Crystal	Space group	Functional	Largest atomic magnetic moment [μ_B]	Magnetization [T]
Sr3CoNbN4	P-1	DFT-r2SCAN	1.35	0.00